DFT results

With r²SCAN with hybrid band edges, we obtain for amorphous Y0.8Si0.2O1.6 on monolayer WS2 (remark: a learned potential made the glass; this method failed its lab check) a ΔE_c (Y0.8Si0.2O1.6 minus WS2) of 3.107 eV and a ΔE_v (barrier for holes from WS2 into Y0.8Si0.2O1.6) of 1.074 eV.
With r²SCAN with HSE06 band edges, we obtain for TiSi on Si(110), with segregated Mg (remark: this method failed its lab check) an electron injection barrier of 0.33 eV and a hole injection barrier of 0.79 eV.
Calculations on R-3c LaAlO3(0001) covered by P6/mmm LaZn5(0001) with r²SCAN+rVV10 with HSE06 band edges (remark: this method failed a lab check: a barrier's change between two metals on one substrate) yield an electron injection barrier of 1.67 eV and a hole injection barrier of 3.58 eV.
With r²SCAN+rVV10 with HSE06 band edges, we obtain for RuAl(110) deposited on LaScO3(100) an electron injection barrier of 1.66 eV.